melt-quenched amorphous LaYON (24.1 at.% La, 18.9 at.% Y, 42.2 at.% O and 14.8 at.% N) by r2SCAN with HSE06's shift (remark: a learned potential made the glass) -> computed Tauc optical gap 3.085 eV, n(633 nm) 2.265
tetragonal Ba2Ag3Se2S2 [I4/mmm, No. 139] by r2SCAN+rVV10 -> computed VBM–CBM gap 0.0 eV
HfNiPdAl [P63mc] by r²SCAN -> imaginary part of the interband dielectric function at 3 eV 15, imaginary part of the interband dielectric function at 5 eV 8.3
orthorhombic Ba2PtAs3 [Fmmm, No. 69] by r2SCAN+rVV10 -> theoretical density 7.09 g/cm³
monoclinic CsNaAgF6 [C2, No. 5] by r²SCAN -> ⟨V_Bader⟩(Cs) 37.2 Å3, ⟨V_Bader⟩(Na) 8.4 Å3, ⟨V_Bader⟩(Ag) 11.1 Å3, ⟨V_Bader⟩(F) 17.4 Å3
orthorhombic ordered Hf0.5Zr0.5Si [Pmc2_1, No. 26] by r²SCAN -> optical absorption per unit volume of a small spherical particle in water between 400 and 700 nm 14 μm²/μm³, optical absorption per unit volume of a small spherical particle in water between 700 and 1350 nm 4.8 μm²/μm³
LiYP4O12 [C2/c] by r²SCAN -> Frohlich constant for electrons 2.41, polaron binding energy for electrons 179 meV, polaronic electron mass 0.87 mₑ, Fröhlich electron-phonon coupling parameter for holes 12.4, average ħω_LO 72 meV
melt-quenched amorphous Te-Ge-P (18 at.% Ge and 7 at.% P, balance Te) by r2SCAN+rVV10 (remark: a learned potential made the glass; this method failed its lab check; its conductivities tend to be low) -> vibrational thermal conductivity at 600 K in the Allen–Feldman model 0.128 W/m-K